formula & symmetry & method & result \\
\hline
monoclinic Y4CP & C2/c & r²SCAN+rVV10 & formation energy relative to the convex hull 72 meV atom⁻¹; cohesion energy 5.54 eV per atom; DOS at the Fermi level 0.55 per eV per atom; band value of the electronic specific heat coefficient 7.74 mJ/(mol K²); mass density 4.40 g/cm^3 \\
Ta4Nb4Pt & I4/mmm & DFT-r2SCAN & formation energy relative to the convex hull 0.0 meV atom⁻¹; cohesion energy 7.26 eV per atom; DOS at the Fermi level 0.72 per eV per atom; band value of the electronic specific heat coefficient 15.30 mJ/(mol K²); mass density 13.53 g/cm^3; heat of formation with spin-orbit effects included -0.234 eV per atom \\
Ba3PdAg2 & Pnma & DFT-r2SCAN & formation energy relative to the convex hull 11 meV atom⁻¹; cohesion energy 3.02 eV per atom; DOS at the Fermi level 0.45 per eV per atom; band value of the electronic specific heat coefficient 6.30 mJ/(mol K²); mass density 5.75 g/cm^3 \\
Ba2RhSn & R3m & r²SCAN+rVV10 & formation energy relative to the convex hull 111 meV atom⁻¹; cohesion energy 3.94 eV per atom; DOS at the Fermi level 0.92 per eV per atom; band value of the electronic specific heat coefficient 8.68 mJ/(mol K²); mass density 5.06 g/cm^3; heat of formation with spin-orbit effects included -0.504 eV per atom \\
rhombohedral Ag2GaAl & R3m & DFT-r2SCAN & formation energy relative to the convex hull 57 meV atom⁻¹; cohesion energy 3.03 eV per atom; DOS at the Fermi level 0.29 per eV per atom; band value of the electronic specific heat coefficient 2.72 mJ/(mol K²); mass density 7.75 g/cm^3 \\
tetragonal Sr2In4Ga3Al & P-4m2 & DFT-r2SCAN & formation energy relative to the convex hull 46 meV atom⁻¹; cohesion energy 2.92 eV per atom; DOS at the Fermi level 0.19 per eV per atom; band value of the electronic specific heat coefficient 4.5 mJ/(mol K²); mass density 5.77 g/cm^3 \\
monoclinic La3CS2 & C2/c & DFT-r2SCAN & formation energy relative to the convex hull 31 meV atom⁻¹; cohesion energy 5.93 eV per atom; DOS at the Fermi level 0.32 per eV per atom; band value of the electronic specific heat coefficient 4.50 mJ/(mol K²); mass density 5.59 g/cm^3 \\
rhombohedral BaMg2Zn & R3m & DFT-r2SCAN & formation energy relative to the convex hull 64 meV atom⁻¹; cohesion energy 1.81 eV per atom; DOS at the Fermi level 0.62 per eV per atom; band value of the electronic specific heat coefficient 5.80 mJ/(mol K²); mass density 3.33 g/cm^3 \\
cubic WMoMn4 & F-43m & DFT-r2SCAN & formation energy relative to the convex hull 144 meV atom⁻¹; cohesion energy 4.28 eV per atom; DOS at the Fermi level 0.65 per eV per atom; band value of the electronic specific heat coefficient 9.12 mJ/(mol K²); mass density 10.21 g/cm^3; heat of formation with spin-orbit effects included 0.146 eV per atom \\
trigonal Ca3LaIr8 & P3m1 & DFT-r2SCAN & formation energy relative to the convex hull 11 meV atom⁻¹; cohesion energy 6.19 eV per atom; DOS at the Fermi level 0.60 per eV per atom; band value of the electronic specific heat coefficient 17.0 mJ/(mol K²); mass density 13.75 g/cm^3; heat of formation with spin-orbit effects included -0.595 eV per atom \\
hexagonal Hf3B2Bi & P6_3/mmc & DFT-r2SCAN & formation energy relative to the convex hull 73 meV atom⁻¹; cohesion energy 6.20 eV per atom; DOS at the Fermi level 0.26 per eV per atom; band value of the electronic specific heat coefficient 3.72 mJ/(mol K²); mass density 12.07 g/cm^3; heat of formation with spin-orbit effects included -0.565 eV per atom \\
cubic CaMg & Pm-3m & DFT-r2SCAN & formation energy relative to the convex hull 18 meV atom⁻¹; cohesion energy 1.98 eV per atom; DOS at the Fermi level 0.78 per eV per atom; band value of the electronic specific heat coefficient 3.68 mJ/(mol K²); mass density 1.71 g/cm^3 \\
orthorhombic Sr2Ni2GeN & Immm & DFT-r2SCAN & formation energy relative to the convex hull 6 meV atom⁻¹; cohesion energy 4.19 eV per atom; DOS at the Fermi level 0.49 per eV per atom; band value of the electronic specific heat coefficient 6.96 mJ/(mol K²); mass density 5.48 g/cm^3 \\
monoclinic YSc5As6 & C2/m & DFT-r2SCAN & formation energy relative to the convex hull 15 meV atom⁻¹; cohesion energy 5.07 eV per atom; DOS at the Fermi level 0.10 per eV per atom; band value of the electronic specific heat coefficient 2.9 mJ/(mol K²); mass density 4.97 g/cm^3 \\
tetragonal FeIr4Ga3 & P4/mmm & DFT-r2SCAN & formation energy relative to the convex hull 6 meV atom⁻¹; cohesion energy 5.60 eV per atom; DOS at the Fermi level 0.48 per eV per atom; band value of the electronic specific heat coefficient 9.04 mJ/(mol K²); mass density 15.61 g/cm^3; heat of formation with spin-orbit effects included -0.368 eV per atom \\
orthorhombic Y2Ag2Al & Immm & DFT-r2SCAN & formation energy relative to the convex hull 59 meV atom⁻¹; cohesion energy 3.87 eV per atom; DOS at the Fermi level 0.70 per eV per atom; band value of the electronic specific heat coefficient 8.20 mJ/(mol K²); mass density 6.13 g/cm^3 \\
orthorhombic BaCoIn4 & Pmma & DFT-r2SCAN & formation energy relative to the convex hull 163 meV atom⁻¹; cohesion energy 2.99 eV per atom; DOS at the Fermi level 0.39 per eV per atom; band value of the electronic specific heat coefficient 5.58 mJ/(mol K²); mass density 7.18 g/cm^3 \\
Ni5Rh4Cu & C2/m & DFT-r2SCAN & formation energy relative to the convex hull 51 meV atom⁻¹; cohesion energy 4.84 eV per atom; DOS at the Fermi level 1.05 per eV per atom; band value of the electronic specific heat coefficient 24.6 mJ/(mol K²); mass density 10.49 g/cm^3 \\
tetragonal Eu2MoO4(AsO4) & I-4 & DFT-r2SCAN & formation energy relative to the convex hull 0.0 meV atom⁻¹; cohesion energy 5.56 eV per atom; DOS at the Fermi level 0.89 per eV per atom; band value of the electronic specific heat coefficient 25.1 mJ/(mol K²); mass density 6.35 g/cm^3 \\
tetragonal Mg2IrZn6 & P4_2/mnm & DFT-r2SCAN & formation energy relative to the convex hull 118 meV atom⁻¹; cohesion energy 2.30 eV per atom; DOS at the Fermi level 0.25 per eV per atom; band value of the electronic specific heat coefficient 5.40 mJ/(mol K²); mass density 7.94 g/cm^3; heat of formation with spin-orbit effects included -0.143 eV per atom \\
SrMgRhZn & R3m & DFT-r2SCAN & formation energy relative to the convex hull 83 meV atom⁻¹; cohesion energy 2.92 eV per atom; DOS at the Fermi level 0.42 per eV per atom; band value of the electronic specific heat coefficient 3.92 mJ/(mol K²); mass density 4.85 g/cm^3 \\
ZnAu2SnTe4 & I-42m & r²SCAN+rVV10 & formation energy relative to the convex hull 98 meV atom⁻¹; cohesion energy 3.00 eV per atom; DOS at the Fermi level 0.10 per eV per atom; band value of the electronic specific heat coefficient 2.00 mJ/(mol K²); mass density 7.28 g/cm^3; heat of formation with spin-orbit effects included -0.139 eV per atom \\
cubic Ti4O3N & Pm-3m & DFT-r2SCAN & formation energy relative to the convex hull 207 meV atom⁻¹; cohesion energy 6.39 eV per atom; DOS at the Fermi level 0.58 per eV per atom; band value of the electronic specific heat coefficient 10.88 mJ/(mol K²); mass density 5.44 g/cm^3 \\
trigonal Ti3FeCo2 & P-3m1 & DFT-r2SCAN & formation energy relative to the convex hull 0.0 meV atom⁻¹; cohesion energy 5.05 eV per atom; DOS at the Fermi level 0.48 per eV per atom; band value of the electronic specific heat coefficient 6.78 mJ/(mol K²); mass density 6.62 g/cm^3 \\